First-principles data

formula  space group  case  functional  remark  result
orthorhombic Zr2PtPd  Cmmm, #65  -  r2SCAN  -  volume per atom 18.5 Å^3/atom
monoclinic K2Cd3O4  C2/c, #15  -  r2SCAN shifted to the HSE06 gap  -  computed offset of the absorption onset above the band gap 0.04 eV; direct-transition absorption onset at α = 10 × 10⁴ cm⁻¹ 2.95 eV; direct absorption coefficient at 589 nm 0.47 per μm; ideal solar cell efficiency for a 0.5 μm thick absorber with direct absorption only 19.4 %
monoclinic Zr2Mo  C2/m, #12  at the lattice parameters of Ti2Mo  PBEsol  -  electron-phonon resistivity at 300 K 22.5 μΩ·cm
Ca3La3Pd4  Amm2  -  r2SCAN  -  elastic stiffness C44 11.7 GPa; elastic stiffness C55 20.1 GPa; elastic stiffness C66 19.6 GPa
hexagonal InAlO3(10-10)  P6_3/mmc, #194  AlO2-terminated, with In2O2 beneath, from the bulk band edges  HSE06  -  surface electron affinity χ 2.90 eV
triclinic Rb2U3O8(TeO3)2  P-1, #2  -  r2SCAN  -  maximum polar LO phonon wavenumber 909 cm-1
SnAs3Te6  P21/m  -  r2SCAN+rVV10  -  compression modulus 24 GPa
orthorhombic AlO2H(100)/X1-La2SiO5(010)  -  -  r2SCAN+rVV10 with HSE06 band edges  -  VBM of AlO2H relative to La2SiO5 -0.06 eV; CBM of AlO2H relative to La2SiO5 1.55 eV
monoclinic Hg3PI3  Pm, #6  -  r2SCAN+rVV10  -  electron mass parallel to the b-axis 0.087 m0; me* at 9° from c 0.18 m0; effective electron mass at 9° to the a* axis 0.37 m0
orthorhombic tetraindium triselenide  Pnnm, #58  missing Se atom (V(Se)), 4g (0.34, 0.42, 0), in the defect's most favourable growth limit  r2SCAN+rVV10 with HSE06 band edges  further charges may be stable  energy of defect formation with the Fermi level at the gap centre 0.92 eV
cubic V3Ga2C  P4_132, #213  Al dopant on a Ga site (Al(Ga)), 1 out of 8  HSE06  -  computed HOMO-LUMO energy gap ΔEHL 0.000 eV
orthorhombic Y7Mg2Co2  Imm2, #44  -  r2SCAN  -  4d-projected local density of states at the Fermi level per eV per yttrium atom 0.83; 3d-projected local density of states at the Fermi level per eV per cobalt atom 0.25
hexagonal Cu3Ag3Al2  P-62m, #189  -  PBEsol  -  volume per atom 14.3 Å^3/atom
cubic Y6Pt13Al4  Im-3m, #229  -  r2SCAN  -  phonon cutoff frequency 362 cm-1; first moment of the normalized phonon density of states 147 cm-1; Debye characteristic temperature from the first moment of the phonon spectrum 283 K; width of the largest phonon bandgap 131 cm-1; E_ZPE 27.4 meV atom⁻¹; isochoric specific heat capacity (298 K) 0.171 J g⁻¹ K⁻¹
tetragonal Pb4MgSe5  I4/m, #87  -  HSE06  -  computed bandgap energy 1.28 eV
tetragonal PtAgIn4  P4/mmm, #123  -  r2SCAN  metallic, and in good metals electrons carry most of the heat  bulk-to-shear modulus ratio 2.92; P-wave velocity VP 3.49 km/s; shear wave velocity 1.69 km/s; mean sound velocity vm 1.90 km/s; θ_Debye 199 K; minimum lattice thermal conductivity 0.47 W/(m·K)